DFT results

We ran PBEsol on BiLiO8W2 (I-4) and found that its unit cell volume is 303.6 Å³ and its number of formula units Z is 2. When Bi2LaPt (P4/nmm) is calculated with SevenNet-l3i5 (machine-learned potential), the volume of the conventional unit cell (Z = 2) is 220.4 Å³. When NiS (Fm-3m) is calculated with HISS, the unit cell volume is 101.9 Å³, the number of atoms in the cell is 8 and the volume per atom is 12.73 Å³. When AlRe (P4/nmm) is calculated with r2SCAN, the unit cell volume is 56.44 Å³ and the number of atoms in the cell is 4. When GeSb (Pmna) is calculated with r2SCAN, the unit cell volume is 387.7 Å³ and the number of formula units Z is 8. We ran r²SCAN+rVV10 on GeO6TeZn (P42nm) and found that its unit cell volume (18 atoms) is 185.9 Å³. We ran PBE on B4TaW2 (Immm) and found that its conventional cell volume (Z = 2) is 139.0 Å³. When Ge2LuOs2 (I4/mmm) is calculated with r2SCAN, the unit-cell volume (10 atoms) is 173.9 Å³. When TiNiSi (P-62m) is calculated with r2SCAN, the volume of the conventional unit cell is 116.5 Å³ and the number of atoms in the cell is 9. We ran HSE06 on Hg3S2Se (Imm2) and found that its unit-cell volume is 324.9 Å³ and its number of atoms in the cell is 12. We ran r2SCAN on AlPtTh (P-62m) and found that its cell volume V is 192.5 Å³ and its number of atoms in the cell is 9. We ran PBEsol on Co2La4Sn5 (C2/m) and found that its cell volume V is 550.6 Å³ and its number of atoms in the cell is 22. We ran PBE on Fe2CoPt2Mn2Ni (C2/m) and found that its unit cell volume is 211.5 Å³ and its number of atoms in the cell is 16. When Hf3Co3Ge2Si (P-6) is calculated with PET-OMat-S (machine-learned potential), the unit cell volume is 134.8 Å³ and the number of atoms in the cell is 9. When Se5Te3W4 (P3m1) is calculated with optB88-vdW, the unit cell volume is 279.6 Å³ and the number of formula units Z is 1. We ran RPBE on Mo2N5Ti2V (I4mm) and found that its conventional cell volume (20 atoms) is 197.9 Å³.